Computed values

With r²SCAN, we obtain for CaPtAu3 in Cmcm a mean atoms-in-molecules (AIM) charge on Ca of 1.49 e, a mean atoms-in-molecules (AIM) charge on Pt of -0.44 e and a mean atoms-in-molecules (AIM) charge on Au of -0.35 e. With HSE, we obtain for IrPtGe in F-43m a theoretical band-gap energy of 0.00 eV. With r²SCAN+rVV10, we obtain for P63/mcm Hf5Al3N(10-10) on Fm-3m Au(100), fit 4 a work of separation W_sep of 3.60 J m-2, a minimum interfacial distance of 2.43 Å and a work function of the film minus that of the substrate of -0.480 eV. With r²SCAN, we obtain for Sr2TmTaO6 in P2_1/c an electron effective mass at 4° from the normal to the ab plane of 0.82 mₑ, a me* along b of 0.94 mₑ and an electron m* at 4° relative to the a axis of 1.0 mₑ. Calculations on cubic ZnTe (110) covered by monoclinic TiO (20-1) with r²SCAN+rVV10 yield a minimum interfacial distance of 2.75 Å and an interfacial dipole of -1.02 eV. With r²SCAN, we obtain for InB3N4 in P-43m (-1% biaxial strain in the (111) plane) an E(ε) − E(0) of 2.890 meV/atom and an average in-plane stress (σxx + σyy)/2 (tensile > 0) of -5.338 GPa. With GGA-PBEsol, we obtain for CePdBi in P6_3/mmc a lowest Γ-point phonon frequency excluding acoustic modes (imaginary reported as negative) of -76.30 cm⁻¹. With r²SCAN, we obtain for CrRu in P6_3/mmc a first-neighbor distance r(Cr–Cr) of 2.19 Å, a minimum Cr–Ru interatomic distance of 2.44 Å and a first-neighbor distance r(Ru–Ru) of 2.76 Å.